According to HSE12s, orthorhombic Ag-Au compound Ag$_{2}$Au (space group Immm, no. 71) has a density of states within about 0.2 eV of the Fermi level of 0.235 states/eV per atom and a mean Fermi velocity of 12.88 10⁵ m/s.